First-principles data

Compound  Space group  Theory  Result
Nb2Fe3Ge  P63/mmc, #194  r2SCAN  electrons per atom (filled shells, Ge 4p) 3.2; band centre from the Fermi level (filled shells, Ge 4p) -4.12 eV
D019 Ti3In  -  r2SCAN, from the optical spectrum  plasma energy of the free electrons 2.21 eV
Ba4AsSe2F  P2/m  r2SCAN  formation energy -2.29 eV per atom
Ca4RuN4  P-1, #2  PBEsol  volume 14.8 Å³ per atom